CsHPO3F [P-1] by r2SCAN shifted to the HSE06 gap => absorption threshold for vertical transitions at α = 1 μm⁻¹ 7.95 eV, calculated absorption threshold measured from the band-gap energy 0.79 eV, absorption threshold for vertical transitions at α = 10 μm⁻¹ 9.24 eV, direct optical absorption coefficient α at λ = 589 nm 0.00 per μm, η_max of an ideal 0.5 μm thick solar cell (direct transitions only) 0.0 %
Rb4Ge3B6O17 [Cc, no. 9] by r2SCAN shifted to the HSE06 gap => absorption threshold for vertical transitions at α = 1 μm⁻¹ 6.65 eV, calculated absorption threshold measured from the band-gap energy 0.71 eV, absorption threshold for vertical transitions at α = 10 μm⁻¹ 7.48 eV, direct optical absorption coefficient α at λ = 589 nm 0.00 per μm, η_max of an ideal 0.5 μm thick solar cell (direct transitions only) 0.0 %